Cs3Li2F5 (space group Amm2) / r2SCAN / volume per atom 21 A^3/atom
Cs2AgSbCl6 double perovskite (space group Fm-3m) / HSE06 / computed smallest direct band-gap energy E<sub>g</sub>,dir 3.26 eV
Li-doped CuGaO<sub>2</sub> (10^18.5 cm⁻³) grown at 500 °C with an anion share of 0.8 and a Cu share of 0.5 / VASP (PBEsol) / log10 p (cm^-3) 18.81
In2AlSb3 (space group I-4m2) / PBEsol (remark: without LO-TO splitting) / highest optical phonon frequency at Γ 304 cm^-1
LaMg3P3 (space group P63/mmc) / r2SCAN / magnetization M 0.0 Bohr magnetons per atom
CdSb (space group Pbca), (010) facet, slab thickness = 12.4 Å / HSE06 / surface EA 3.8 eV
B2 MgLa, +1% [001] uniaxial strain / r2SCAN / density of states within about 0.2 eV of the Fermi energy 1.016 states/eV per atom / average Fermi velocity 3.473 10⁵ m/s / Drude plasma energy ħω_p averaged over directions 3.557 eV / in-plane Drude plasma frequency 3.527 eV / c-axis unscreened plasma energy 3.614 eV / ρ × λ (directional average) 16.01 10⁻¹⁶ Ω m²
GePoO4 (space group I41/a) / r²SCAN, of the electrons alone, at long wavelengths / refr. index 2.371 / Δn 0.016